Simulation summary

At the PET-MAD, harmonic, on a structure that the potential relaxed and DFT didn't level, TaTi2N2 in Cmce, orthorhombic shows an upper-to-lower edge frequency ratio of the lowest phonon band gap (machine-learning potential, 1 if no gap) of 1.49, a zero-point energy from a machine-learned potential of 64.8 meV atom⁻¹ and a vibrational contribution to the entropy at T = 298 K (ML potential) of 96.0 J/(mol K). According to PBEsol+DMFT, the (100) surface of SrRhBi in P21/m (10.9 Å film) has a Sommerfeld coefficient γ of 5.322 mJ/(mol K²).